With r²SCAN, we obtain for Pt3Sn4 in C2/m, No. 12 a cell volume V (Z = 2) of 292.5 Å³ and a volume per atom of 20.89 Å³.
With r2SCAN+U, we obtain for KScV3O5 in P2/m, No. 10 a cell volume V (Z = 2) of 228.6 Å³.
Calculations on TiCoNiAl in Pmmm with PET-OMat-S (machine-learned potential) yield a cell volume V of 50.56 Å³ and a number of atoms in the cell of 4.
Calculations on YScIn2N4 in R-3m, No. 166 with MACE-MPA-0 (machine-learned potential) yield a cell volume V (hexagonal axes) of 313.5 Å³ and a number of atoms in the cell of 24.
Calculations on LiMn2O4 in Imma, No. 74 with r2SCAN+U yield a cell volume V of 282.0 Å³ and a number of atoms in the cell of 28.
With r²SCAN, we obtain for Cr2V3Se6 in R3 a cell volume V (hexagonal axes, 33 atoms) of 635.6 Å³.
Calculations on Ti3MoIr2 in Cmmm with PET-OMAD-S (machine-learned potential) yield a cell volume V (12 atoms) of 176.1 Å³.
Calculations on ZrIr8 in I4/mmm with PET-OMat-S (machine-learned potential) yield a cell volume V of 272.8 Å³ and a number of formula units Z of 2.
Calculations on Ta3Ge4Si2 in C222, No. 21 with r²SCAN yield a cell volume V (18 atoms) of 278.6 Å³ and a volume per atom of 15.48 Å³.
Calculations on LaCm(PO4)2 in I-4m2 with r²SCAN yield a cell volume V (24 atoms) of 320.6 Å³.
Calculations on ZnGeN2 in P-6m2, No. 187 with PBE+D3(BJ) yield a cell volume V of 50.72 Å³ and a number of formula units Z of 1.
Calculations on Pa2FeB10 in Pbam, No. 55 with r²SCAN yield a cell volume V (26 atoms) of 249.9 Å³.
Calculations on Cs4LiI5 in R-3m with MACE-MPA-0 (machine-learned potential) yield a cell volume V (hexagonal axes) of 1539 Å³ and a number of formula units Z of 3.
With r²SCAN, we obtain for NaAu in Fd-3m, No. 227 a cell volume V of 315.6 Å³, a number of formula units Z of 8 and a volume per atom of 19.72 Å³.
With r²SCAN, we obtain for AgAlO2 in Fmmm, No. 69 a cell volume V of 970.2 Å³ and a number of formula units Z of 16.
Calculations on YSc3S4 in Pm-3m with mBEEF yield a cell volume V (Z = 1) of 150.5 Å³ and a volume per atom of 18.82 Å³.